First-principles data

Crystal, Space group, Method, Magnetic moment per atom [μB/atom]
rhombohedral magnesium hafnate, R-3, hybrid DFT (HSE06), 0.0
LiGdS2, I41/amd, DFT (r2SCAN), 0.0
tetragonal CsPd5PbS2, P4/mmm, DFT-PBEsol, 0.0
NiAs-type titanium monosulfide, -, DFT-PBE, 0.0
MgOs2O6, P42/mnm, DFT (r2SCAN), 0.0
tetragonal GdPt3Si, P4mm, DFT-PBE, 0.0
tetragonal Ba2CaCu2O6, I4/mmm, DFT (r2SCAN), 0.0
cubic NaFeO3, Pm-3m, r2SCAN+U, 0.9
orthorhombic RbFeSe2, Immm, r2SCAN+rVV10, 0.0
MnIr2, Pnma, DFT-PBE, 0.0
tetragonal Na2ZrHg3, P4/mmm, DFT (r2SCAN), 0.0
orthorhombic MgCo2SiC, Cmcm, DFT (r2SCAN), 0.0
Tl3BiTe3, R3m, r2SCAN+rVV10, 0.0
hexagonal YbCuSb, P63/mmc, BEEF-vdW, 0.0
trigonal KBaLaI6, P312, DFT (r2SCAN), 0.0
LuAlTeO6, P312, DFT (r2SCAN), 0.0
Sc2NbCrC3, Cmcm, r2SCAN+rVV10, 0.0
cubic LuScF6, Fm-3m, hybrid DFT (HSE06), 0.0
orthorhombic ZnMoTeO6, P21212, DFT-PBE, 0.0
kesterite Ag2ZnGeS4, I-4, r2SCANh, 0.0
BaPt2Al2, P4/nmm, DFT-PBEsol, 0.0
orthorhombic Cu2ZnO2, C222, hybrid DFT (HSE06), 0.0
CsCl-type HfOs, -, DFT (r2SCAN), 0.0
orthorhombic ordered Sr0.5Ca0.5Ga3, Imma, r2SCAN+rVV10, 0.0
rhombohedral La2NCl, R-3m, r2SCAN+rVV10, 0.0
ThBeAlSi2, P3m1, DFT (r2SCAN), 0.0
monoclinic Mn7O6F2, Cm, r2SCAN+U, 0.3
orthorhombic Sr2CoMnO5, Pmc21, DFT (r2SCAN), 0.0
KSn2I4Br, I4/mcm, r2SCAN+rVV10, 0.0
tetragonal LaMgSi, P4/nmm, DFT (r2SCAN), 0.3
orthorhombic CrNi3B4, Pmm2, DFT (r2SCAN), 0.0
BiAl2Te2, P-3m1, r2SCAN+D4, 0.0